[r2SCAN+rVV10] MgZn3O4 in Pmc21: cell volume = 375.7 Å³, number of formula units Z = 4
[r2SCAN+rVV10] FrYSiS4 in P212121: cell volume = 755.7 Å³, number of atoms in the cell = 28, volume per atom = 26.99 Å³